AlSi$_3$C$_3$N (space group #156), temperature: 300, grain: 20 by DFT-r2SCAN => lattice thermal conductivity in its best direction at 300 K by the Boltzmann equation in r2SCAN 346.65 W/(m K), mean lattice thermal conductivity with one isotope of each element at 300 K by the Boltzmann equation in r2SCAN 325.60 W/(m K), share of the heat-carrying phonons' scattering that is by four-phonon collisions at 300 K by the Boltzmann equation in r2SCAN 1.4 %, free path beyond which half of the heat is carried at 300 K by the Boltzmann equation in r2SCAN 506.2 nm, lattice thermal conductivity along a at 300 K by the Boltzmann equation in r2SCAN 346.65 W/(m K), lattice thermal conductivity along b at 300 K by the Boltzmann equation in r2SCAN 346.65 W/(m K)